First-principles data

formula, space group, system, method, remark, result
Sc₃SiC₃, Cmcm, -, DFT-r2SCAN, -, Im ε_inter at ħω = 3 eV 7.9; Im ε_inter at ħω = 5 eV 7.9
PtAg₆, I4/mmm, -, DFT-r2SCAN, doubtful: it includes the strain energy of another functional's geometry, formation energy 0.0 eV atom⁻¹
NiAl₃, C2/m, -1% strain applied along the [100] axis, DFT-HSE06, doubtful: it relaxed to a cell whose proportions differ from the given one's by over 8%; without LO-TO splitting, highest Γ-point phonon frequency 430 cm⁻¹
Ti₃GeC₂ MAX phase, -, -, SCAN, -, formation energy -1.0 eV atom⁻¹
Ca₆Sn₂ON, Fm-3m, -, PBEsol + spin-orbit coupling, -, temperature coefficient of resistivity at room temperature 0.37 % per K; electrical resistivity at 77 K 6.8 micro-ohm cm; resistivity of a 8 nm nanowire along the most favorable of the three axes at room temperature 75 micro-ohm cm; current-weighted average electron MFP ⟨ℓ⟩ at room temperature 7.7 nm; Drude relaxation time at room temperature 17 fs; electronic heat conductivity λe at room temperature by the Wiedemann–Franz–Lorenz law 17 W m⁻¹ K⁻¹
HI₃O₈, P2₁/c, -, DFT-HSE06, -, calculated smallest direct gap 3.76 eV; calculated band gap including spin-orbit coupling 3.66 eV; calculated Eg^dir (with SOC) 3.70 eV
Pt₂CuAl, P4/mmm, -, DFT-r2SCAN, -, ρ 14.51 g/cm³; decomposition energy ΔEd (compound minus competing phases) 12 meV atom⁻¹; cohesive energy per atom 5.46 eV atom⁻¹; DOS at EF 0.18 per eV per atom
Pd₅Cu₂Sb, I4/mmm, -, DFT-r2SCAN, -, shear elastic modulus 47.8 GPa; Young's modulus of elasticity 131 GPa; ν 0.37; ρ 11 g/cm³; incompressibility K 168 GPa; universal elastic anisotropy (AU) 1.1
glassy (HfO₂)₀.₆₇(ZrO₂)₀.₂₃₁(La₂O₃)₀.₀₉₉, -, -, r²SCAN+rVV10, a learned potential made the glass, ion-clamped dielectric constant 4.42; ε_static 24.2
La₃In₂Ga, P-3m1, -, DFT-PBEsol, -, density of states N(E) averaged over approximately EF ± 0.2 eV 0.603 states/eV per atom; isotropic shear modulus μ (Hill approximation) 23.07 GPa; polycrystalline Young's modulus (Hill) 60.77 GPa; elastic stiffness constant C11 97.97 GPa; elastic stiffness constant C12 40.06 GPa; elastic stiffness constant C13 27.71 GPa
Ni(100) on Ge(100), -, -, r²SCAN+rVV10, this method failed a lab check: work of separation, work of separation per unit area 2.94 J/m2
CuAlSi₂P₄, I-4, -, DD-r²SCANH with spin-orbit coupling, -, calculated electronic band gap 1.7 eV
Ce₃Cu₃Sb₄, I-43d, temperature: 300 K, DFT-r2SCAN, -, 50% thermal conductivity accumulation frequency at 100 nm grain size 54 cm⁻¹; 90% thermal conductivity accumulation frequency at 100 nm grain size 122 cm⁻¹
TbRuSi, Pnma, -, DFT-r2SCAN, -, ρλ along the worst axis 30.2 ×10⁻¹⁶ Ω m²
TlBiVBr6, P-31c, -, r²SCAN+U+rVV10, -, density of states effective mass for electrons 3.9 m_0; 300 K effective density of conduction-band states NC 2e+20 cm⁻³; CB1–CB2 separation within the CBM spin channel 0.00 eV; mh* 9.0 m_0; hole density-of-states effective mass 5.0 m_0; hole effective density of states (Nv) at room temperature 2.8e+20 cm⁻³
NbNi₂, Immm, -, WC, -, formation energy -0.3 eV atom⁻¹
CeMn₂SnO₆, R3, -, r²SCAN+U, -, electric field gradient Vzz at Sn 1.63 ×10²¹ V/m²; ηQ(Sn) 0.00
CuO, I4/m, -, DFT-r2SCAN, -, total magnetic moment per atom 0.0 μB/atom
La₃S₅, P6₃/mcm, -, DFT-r2SCAN, -, daylight transmission at 10 nm thickness 84 %; width of the photon-energy range with hyperbolic dispersion 1.39 eV; average interband contribution to Im(ε) in the 800–2500 nm range 0.05
Be₂SnGeP₄, I-4, -, r²SCAN + spin-orbit coupling, -, Seebeck coefficient at zero doping and T = 600 K 80 μV K⁻¹; Seebeck coefficient at zero doping and T = 900 K 85 μV K⁻¹
Im-3m W(110) on P63/mmc MoS2(0001), -, -, r²SCAN+rVV10, -, minimum atom–atom distance between film and substrate 2.38 Å; interface dipole -0.0950 eV
Ra2UF8, C2/m, -, r²SCAN+U, -, saturation magnetization 0.13 T
Na₂PdF₄, P2₁/c, -, DFT-r2SCAN, -, shear elastic modulus 17.5 GPa; Young's modulus of elasticity 46.5 GPa; ν 0.33; ρ 4.04 g/cm³; incompressibility K 41.4 GPa; universal elastic anisotropy (AU) 0.82
Al₂TaC₂, C2/m, ordered variant in C2/m, RPA@r²SCAN, -, formation energy 0.0 eV atom⁻¹
RbInBr₂, Pmmn, -, r²SCAN+rVV10, -, hole mass along the b-axis 0.33 m_0; hole effective mass along the a axis 5.5 m_0; mh* (∥ c) 9.5 m_0
CuSnO(AsO4), C2/c, -, DFT-r2SCAN, has imaginary modes, minimum phonon frequency (negative if imaginary) -86 cm⁻¹
Zn₂GaAl, P4/mmm, -, G0W0@r²SCAN, -, τe at 2 eV (G₀W₀) 14.8 fs; G₀W₀ IMFP for 2 eV electrons 24.6 nm; G₀W₀ IMFP for 5 eV electrons 4.9 nm; G0W0 hole lifetime at 2 eV 13.6 fs; hot-hole inelastic mean free path λh at 2 eV from one-shot GW 19.0 nm
glassy Ag₂₀Si₂₃S₅₇, -, -, r²SCAN+rVV10, a learned potential made the glass, harmonic specific heat at 500 K 0.507 J/(g K); harmonic specific heat at 600 K 0.516 J/(g K)
amorphous Si62B31Al7 oxide, -, -, r²SCAN+rVV10, a learned potential made the glass, Cahill minimum lattice thermal conductivity at room temperature 1.0 W m⁻¹ K⁻¹; glass-limit thermal conductivity from Cahill's formula for T ≫ ΘD 1.1 W m⁻¹ K⁻¹; compressional wave velocity 5.41 km/s; shear wave velocity 3.22 km/s
BaCa₂MgSe₄, Cmcm, -, r²SCAN+rVV10, -, effective mass of electrons along the crystallographic a axis 0.30 m_0; effective electron mass in the b direction 0.53 m_0; conduction-band effective mass along c 0.71 m_0
V₂IrCo, R-3m, -, DFT-r2SCAN, not the ground state; doubtful, isotropic shear modulus μ (Hill approximation) 60.69 GPa; polycrystalline Young's modulus (Hill) 166.9 GPa; elastic stiffness constant C11 356.2 GPa; elastic stiffness constant C12 176.5 GPa; elastic stiffness constant C13 135.1 GPa; elastic stiffness constant C33 394.8 GPa
Cs₂Se₂, Pbam, -, r²SCAN+rVV10, -, effective mass of electrons along the crystallographic a axis 1.0 m_0; conduction-band effective mass along c 1.5 m_0; effective electron mass in the b direction 1.8 m_0